At the r²SCAN+rVV10 level, VHfS3Se [P3m1] shows a lowest zone-centre optic mode frequency (negative when imaginary) of 22.39 1/cm.
According to hybrid DFT (HSE06), wurtzite MgTe [P6₃mc, #186] has a lowest zone-centre optic mode frequency (negative when imaginary) of 41.29 1/cm.
According to SevenNet-l3i5+D3(BJ) (machine-learned potential), Al2 Ca1 O4 [Fd3̄m, #227] has a lowest zone-centre optic mode frequency (negative when imaginary) of 213.7 1/cm.
According to DFT-PBEsol, In2 S1 Sc2 [R3̄m, #166] has a lowest zone-centre optic mode frequency (negative when imaginary) of 47.65 1/cm.
According to MACE-MPA-0 (machine-learned potential), Pd2CuSn4 [R-3m] has a lowest zone-centre optic mode frequency (negative when imaginary) of 46.37 1/cm.
According to hybrid DFT (HSE06), La3P2Se [Immm] has a lowest zone-centre optic mode frequency (negative when imaginary) of 93.01 1/cm.
According to rigid-ion Morse (force field), Ba3 Ca4 O7 [Immm, #71] has a lowest zone-centre optic mode frequency (negative when imaginary) of -41.86 1/cm.
According to SevenNet-l3i5 (machine-learned potential), In4 Sc3 Ti1 [I4/mmm, #139] (on the lattice of LuSc3In4) has a lowest zone-centre optic mode frequency (negative when imaginary) of 34.62 1/cm.
According to PET-OMat-S (machine-learned potential), Au1 La1 Sn1 [P6₃mc, #186] has a lowest zone-centre optic mode frequency (negative when imaginary) of 47.99 1/cm.
At the DFT-PBEsol level, Al1 Cu3 Ga2 [P4/mmm, #123] shows a lowest zone-centre optic mode frequency (negative when imaginary) of 89.26 1/cm.
According to hybrid DFT (HSE06), ordered Ta₀.₇₅Nb₀.₂₅Rh [I4/mmm, #139] has a lowest zone-centre optic mode frequency (negative when imaginary) of 72.34 1/cm.
At the PET-OMat-S (machine-learned potential) level, Cu1 Nb8 [I4/mmm, #139] shows a lowest zone-centre optic mode frequency (negative when imaginary) of 108.0 1/cm.
At the MACE-MPA-0 (machine-learned potential) level, Ag5 Zn2 [I4/mmm, #139] shows a lowest zone-centre optic mode frequency (negative when imaginary) of 43.26 1/cm.
At the MACE-MPA-0 (machine-learned potential) level, ordered In₀.₅Ga₀.₅P₀.₂₅Sb₀.₇₅ [R3m, #160] shows a lowest zone-centre optic mode frequency (negative when imaginary) of 31.00 1/cm.
At the SevenNet-l3i5 (machine-learned potential) level, B2 C1 S1 [I4̄2d, #122] shows a lowest zone-centre optic mode frequency (negative when imaginary) of 386.8 1/cm.
At the HISS level, YZnGa [P63mc] (at 4 GPa) shows a lowest zone-centre optic mode frequency (negative when imaginary) of 124.1 1/cm.
According to r²SCAN+D3(BJ), Pt2 S1 Se5 Ta1 [P3m1, #156] has a lowest zone-centre optic mode frequency (negative when imaginary) of 20.00 1/cm.
At the PET-OMat-S (machine-learned potential) level, Eu1 F1 Mn1 Sb1 [Pmmn, #59] (remark: doubtful: it relaxed to a cell whose proportions differ from the given one's by over 8%) shows a lowest zone-centre optic mode frequency (negative when imaginary) of 55.39 1/cm.
According to hybrid DFT (HSE06), O2 Pb1 [I4/m, #87] has a lowest zone-centre optic mode frequency (negative when imaginary) of 50.35 1/cm.
At the PET-MAD-S 1.6 (machine-learned potential) level, L12 AuAg₃ [Pm3̄m, #221] shows a lowest zone-centre optic mode frequency (negative when imaginary) of 90.51 1/cm.
According to PET-OMAD-S (machine-learned potential), Hf2 Pt1 Ta3 [R3̄m, #166] has a lowest zone-centre optic mode frequency (negative when imaginary) of 61.67 1/cm.
At the EAM (force field) level, WPt3Cu2 [P4/mmm] (remark: doubtful: it relaxed to a cell whose proportions differ from the given one's by over 8%) shows a lowest zone-centre optic mode frequency (negative when imaginary) of 56.40 1/cm.
According to DFT-PBEsol, Mn1 Ru1 W2 [Fm3̄m, #225] has a lowest zone-centre optic mode frequency (negative when imaginary) of 91.29 1/cm.
According to PET-MAD-S 1.6 (machine-learned potential), ordered Cs₀.₅Rb₀.₅NaS [P4mm, #99] has a lowest zone-centre optic mode frequency (negative when imaginary) of 60.02 1/cm.